First-principles data

TaHfSi2 (Pmmn) was studied in PBEsol, where its unit-cell volume (8 atoms) equals 131.0 Å³.
Within r2SCAN, Ba3PbZr2O9 (P-3m1) is found to have a unit-cell volume (15 atoms) of 227.0 Å³ and a volume per atom of 15.13 Å³.
Within PBEsol, BaMn₂NP (No. 63) (remark: not the ground state) is found to have a unit-cell volume of 290.6 Å³ and a number of atoms in the cell of 20.
Within vdW-DF3-opt2, MgCdHg2Te4 (P-42m) is found to have a unit-cell volume of 281.5 Å³, a number of atoms in the cell of 8 and a volume per atom of 35.19 Å³.
CaZrSiO₅ (No. 15) was studied in r2SCAN, where its unit-cell volume (Z = 4) equals 409.6 Å³.
NaHF2 (R-3m) was studied in HSE06, where its unit-cell volume (hexagonal axes) equals 144.2 Å³ and its number of atoms in the cell equals 12.
ordered Cd₀.₅Hg₀.₅S (No. 160) was studied in vdW-DF-C09, where its unit-cell volume (hexagonal axes) equals 608.5 Å³ and its number of atoms in the cell equals 24.
Ac₂NiPo₆ (No. 38) was studied in r²SCAN+rVV10, where its unit-cell volume (Z = 2) equals 603.5 Å³.
Within HSE06, lithium cobalt phosphate (No. 9) is found to have a unit-cell volume of 339.4 Å³, a number of formula units Z of 4 and a volume per atom of 12.12 Å³.
hexagonal close-packed zinc was studied in PBE, where its unit-cell volume (2 atoms) equals 30.34 Å³ and its volume per atom equals 15.17 Å³.
lithium gallate (No. 141) was studied in r2SCAN, where its unit-cell volume (Z = 4) equals 138.4 Å³.
Within r2SCAN, Lu₈Si₄O₁₉(O₂) (No. 1) is found to have a unit-cell volume of 417.8 Å³ and a number of atoms in the cell of 33.
Within rev-vdW-DF2, Ta₂ZnBrCl₅ (No. 8) is found to have a unit-cell volume of 380.8 Å³ and a number of atoms in the cell of 18.
Within PET-OMat-S (machine-learned potential), Ba₂IrO₄ (No. 139) is found to have a unit-cell volume (14 atoms) of 222.8 Å³ and a volume per atom of 15.92 Å³.
Within PET-MAD-S 1.6 (machine-learned potential), CaIn₄Bi₂ (No. 12) is found to have a unit-cell volume (Z = 2) of 402.4 Å³.
Within r2SCAN, zinc monoarsenide (No. 44) is found to have a unit-cell volume of 81.40 Å³ and a number of atoms in the cell of 4.
ordered Si₀.₅Ge₀.₅ (No. 194) was studied in PBEsol, where its unit-cell volume (8 atoms) equals 169.8 Å³.
VSeCl (No. 109) was studied in r2SCAN, where its unit-cell volume equals 525.4 Å³ and its number of formula units Z equals 8.
Within HSE06, high-pressure hexagonal lithium carbonate is found to have a unit-cell volume of 97.08 Å³ and a number of formula units Z of 2.
LaAlTa2O8 (Imm2) was studied in MS1, where its unit-cell volume equals 317.7 Å³ and its number of atoms in the cell equals 24.
Ga7AlSe5S3 (P3m1) was studied in r²SCAN+D3(BJ), where its unit-cell volume equals 373.8 Å³ and its number of formula units Z equals 1.
Within MEAM (force field), PtNi5 (Cmmm) is found to have a unit-cell volume (12 atoms) of 139.4 Å³.
Within r²SCAN+rVV10, LiYSe2 (R-3m) is found to have a unit-cell volume (hexagonal axes, Z = 3) of 274.1 Å³.
RuOsTe₄ (No. 18) was studied in r²SCAN+rVV10, where its unit-cell volume (Z = 2) equals 275.2 Å³.
Ag₂InAlTe₂Se₂ (No. 1) was studied in MACE-MPA-0 (machine-learned potential), where its unit-cell volume equals 241.3 Å³ and its number of atoms in the cell equals 8.
Within OFR2, Ga₂Al₂PAs₃ (No. 42) is found to have a unit-cell volume of 703.0 Å³, a number of atoms in the cell of 32 and a volume per atom of 21.97 Å³.
CaGeS₂O₈ (No. 166) was studied in r2SCAN, where its unit-cell volume (hexagonal axes) equals 435.4 Å³, its number of atoms in the cell equals 36 and its volume per atom equals 12.10 Å³.
LaCuGa₃ (No. 42) was studied in LDA, where its unit-cell volume (Z = 4) equals 364.0 Å³ and its volume per atom equals 18.20 Å³.
Within MACE-MPA-0 (machine-learned potential), gallium antimonide (No. 59) is found to have a unit-cell volume of 96.24 Å³ and a number of formula units Z of 2.
V₃CN (No. 12) was studied in r2SCAN, where its unit-cell volume (40 atoms) equals 397.2 Å³.
InAl₂N₃ (No. 36) was studied in r2SCAN, where its unit-cell volume (24 atoms) equals 284.4 Å³.
Within SCAN+rVV10, CaMnS₂O₈ (No. 12) is found to have a unit-cell volume of 299.0 Å³ and a number of atoms in the cell of 24.